Simulation summary

Mg5CdSSe5 (P31m) by HSE06 hybrid DFT (remark: doubtful: it includes the strain energy of another functional's geometry) → enthalpy of mixing ΔH_mix from the P31m end members Cd6SSe5 and Mg6SSe5 3.337 meV per atom